Computed values

Crystal  Symmetry  Case  Functional  Result
Ca1 Nb2 Ru3  P4/mmm  -  SevenNet-l3i5 (machine-learned potential)  volume 17.3 Å³ per atom
A15 V3Ir  -  600 K  DFT (r2SCAN)  cubic forces at classical thermal displacements percent of harmonic 13; four phonon percent of heat carrying phonons scattering 7; tunnelling percent of conductivity 2